Simulation summary

Formula; Space group; lab value; Theory; Result
FeAs₂O; Pmc2₁; -; HSE06; "ε_inf 7.78; refraction index 2.79; optical anisotropy Δn 0.570; sub-bandgap reflectance 0.223; optical polarizability 12.6 Å³ per formula unit"
Gd₂Te₄O₁₁; C2/c; -; HSE06; "ε_inf 4.19; refraction index 2.05; optical anisotropy Δn 0.266; sub-bandgap reflectance 0.118; optical polarizability 31.1 Å³ per formula unit"
LiSn(NH₂)₃; P2₁/c; -; r²SCAN and r²SCAN+rVV10; "ε_inf 3.32; ionic part of the relative permittivity 1.49; refraction index 1.82; optical anisotropy Δn 0.030; sub-bandgap reflectance 0.085; optical polarizability 12.0 Å³ per formula unit"
Mg2TeSe; I-42d; -; HSE06; "ε_inf 4.63; refraction index 2.15; optical anisotropy Δn 0.003; sub-bandgap reflectance 0.134; optical polarizability 15.4 Å³ per formula unit"
MgMo2O7; P21/c; -; HSE06; "ε_inf 2.90; refraction index 1.70; optical anisotropy Δn 0.094; sub-bandgap reflectance 0.068; optical polarizability 14.7 Å³ per formula unit"
green phase BaHo₂CuO₅; -; -; revPBE; ε_inf 6.24
chromium vanadium sulfide CrVS₃; P2₁/m; -; r²SCAN and PBEsol+U; "ε_inf 14.7; ionic part of the relative permittivity 2.25; refraction index 3.84; optical anisotropy Δn 0.956; sub-bandgap reflectance 0.344; optical polarizability 17.1 Å³ per formula unit"
stannite Cu₂ZnSiTe₄; -; -; r²SCAN and r²SCAN+rVV10; "ε_inf 11.1; ionic part of the relative permittivity 1.54; refraction index 3.34; optical anisotropy Δn 0.141; sub-bandgap reflectance 0.290; optical polarizability 38.6 Å³ per formula unit"
barium strontium oxide Ba₃SrO₄; Cmmm; -; HSE06; "ε_inf 3.61; refraction index 1.90; optical anisotropy Δn 0.001; sub-bandgap reflectance 0.096; optical polarizability 18.0 Å³ per formula unit"
Tl2Hg2PdCl8; C2/m; -; r²SCAN and r²SCAN+rVV10; "ε_inf 4.12; ionic part of the relative permittivity 7.94; refraction index 2.03; optical anisotropy Δn 0.176; sub-bandgap reflectance 0.116; optical polarizability 41.3 Å³ per formula unit"
magnesium titanium oxide MgTi₂O₅; P2₁; MgTi2O5 (Cmcm): refractive index = 2.11 (at 589 nm, least principal value); HSE06; "ε_inf 4.28; refraction index 2.07; optical anisotropy Δn 0.086; sub-bandgap reflectance 0.121; optical polarizability 11.3 Å³ per formula unit"
rock-salt TlCl; -; "TlCl (CsCl type, Pm-3m): electronic permittivity = 5.1 (infrared reflectivity oscillator fit); TlCl (cubic, Pm-3m): refractive index = 2.247 (at 589 nm)"; HSE06; "ε_inf 4.04; refraction index 2.01; optical anisotropy Δn 0.000; sub-bandgap reflectance 0.113; optical polarizability 7.74 Å³ per formula unit"